First-principles data

[HSE06] Sc₄S (R3̄m, No. 166), external pressure of 2 GPa: lowest optical phonon at the zone centre (negative if imaginary) = 87.26 cm⁻¹
[r²SCAN] TiMoBe₄ (P6₃/mmc, No. 194): bulk modulus = 163 GPa
[r²SCAN] RuZnP (Pnma, No. 62): volume = 14.0 Å³/atom
[r²SCAN+rVV10, with HSE06's ε∞] K2MnBr5 (I4mm): highest vibration at Γ, with the longitudinal shift = 283 cm⁻¹
[r²SCAN+rVV10 and r²SCAN] boron nitride (P6₃/mmc, No. 194): mean electronic permittivity = 3.64; vs experimental value: electronic permittivity 4.95 (hexagonal, in the basal plane)
[HSE06] Ca2VO4Cl (Pbcm), Ca on V's site: transition level above valence band (+3/+2) = 1.16 eV, transition level below conduction band (+3/+2) = 3.77 eV, transition level above valence band (+2/+1) = 1.45 eV, transition level below conduction band (+2/+1) = 3.48 eV, transition level above valence band (+1/0) = 1.87 eV, transition level below conduction band (+1/0) = 3.06 eV
[r²SCAN+rVV10] BiScSe₃ (P2₁/m, No. 11), temperature: 300 K: cubic forces at classical thermal displacements percent of harmonic = 20, four phonon percent of heat carrying phonons scattering = 9, tunnelling percent of conductivity = 7
[r²SCAN+rVV10] C15H20ClNO3 (P-1): hole mass (at 2° from b) = 10 m_e
[r²SCAN+U] Fe₂ZrO₅ (Cmcm, No. 63): density = 4.73 g/cm³
[r²SCAN] CsScW₂O₈ (P3̄m1, No. 164) (remark: without LO-TO splitting): top optical phonon = 1017 cm-1
[r²SCAN] Sc₂Mg₅Al (Amm2, No. 38): shear modulus = 28.2 GPa, Young's modulus = 71.6 GPa, Poisson ratio = 0.27, density = 2.30 g/cm³, hydrostatic bulk modulus = 51.8 GPa, universal anisotropy index = 0.60
[r²SCAN] Hf₂VCr₃ (R3̄m, No. 166): unscreened plasma energy of free electrons = 2.86 eV, lowest plasmon = 9.21 eV, plasmonic quality −ε1/ε2 at 633 nm = 0.13, sunlight absorbed by an opaque piece = 38 %, daylight through a 10 nm film = 16 %, mean interband ε2 from 800 to 2500 nm = 50
[CHGNet 0.3.0 (machine-learned potential)] L12 Pt₃Al, under biaxial strain of +1.6% in the (110) plane, other dimensions fixed: lowest optical phonon at the zone centre (negative if imaginary) = 48.37 cm⁻¹
[r²SCAN] Cu3CdTi4O12 (Im-3): mean on site force constant (Cu) = 207 N/m, mean on site force constant (Cd) = 71 N/m, mean on site force constant (Ti) = 263 N/m, mean on site force constant (O) = 193 N/m
[HSE06] C34H28O2 (P-1): calculated band gap = 3.97 eV
[r²SCAN+D3(BJ)] Ga₂IBr (C2/m, No. 12): volume = 34.5 Å³/atom